Compound  Symmetry  System  Functional  Remark  Specific surface energy [J/m2]  expt.
triclinic Ca2V2O7  P-1  (110) facet, terminated by 2 O, with Ca beneath  r²SCAN  -  0.58  -
orthorhombic Ti2Pt3  Cmcm  (001) facet, 9.2 Å slab  GGA-PBEsol  -  1.78  -
ScSn  Cmcm  (010) surface  r²SCAN  -  0.75  -
rhombohedral V12Co8ZnSi3  R-3m  (01-12) facet  r²SCAN  -  2.56  -
trigonal Li2UN2  P-3m1  (11-20) facet, 5.2 Å slab  GGA-PBEsol  -  1.40  -
cubic Ni3Zn  Pm-3m  (111) facet  r²SCAN  -  1.84  -
trigonal ScCr6IrTe12  P-31m  (0001) facet  r²SCAN  -  0.38  -
Mg3IrCu2  P-3m1  (10-10) surface, 3.8 Å film  r²SCAN  -  1.24  -
tetragonal Ti3Si  P4_2/n  (111) facet  r²SCAN  -  2.15  -
monoclinic KHgSbS3  C2/c  (111) facet, S-terminated, with Hg beneath  r2SCAN+rVV10  -  0.33  -
triclinic WMoO4  P-1  (011) facet  r²SCAN  -  1.93  -
tetragonal La3Cu  P4/mmm  (110) facet, 12.8 Å slab  optB88-vdW  doubtful: it includes the strain energy of another functional's geometry  0.88  -
tetragonal SrS3  P-42_1m  (101) facet, S-terminated, with Sr beneath  r²SCAN  -  0.38  -
PbCd3Se2Te2  Amm2  (010) surface, 15.1 Å film  GGA-PBEsol  -  0.16  -
tetragonal MgAl2O4  I-42m  (110) facet  r²SCAN  may be polar  2.54  MgAl2O4 (spinel, Fd-3m): mean surface energy 1.8 J/m² (surface enthalpy, derived indirectly, oxide melt solution calorimetry)
RhIrP  P4/nmm  (210) surface  r²SCAN  -  2.15  -
Tl24Zn7GeCl40  I-4m2  (110) surface  r²SCAN  -  0.13  -
monoclinic Li2Ca2NdYF12  C2  (11-1) facet  r²SCAN  -  0.58  -
monoclinic NO2F  C2/c  (310) facet  r2SCAN+rVV10  -  0.09  -
monoclinic Cd2SbAs3  C2  (22-1) facet  r2SCAN+rVV10  -  0.61  -
tetragonal Fe2Co  I4/mmm  (001) facet  r²SCAN  -  2.85  -
C11b FeAl2  -  (001) facet  r²SCAN  -  1.60  -
La2NiGa3  P6/mmm  (0001) surface, no spin  r²SCAN  -  1.21  -
hexagonal Er5Pt3  P6_3/mcm  (11-22) facet  r²SCAN  -  1.06  -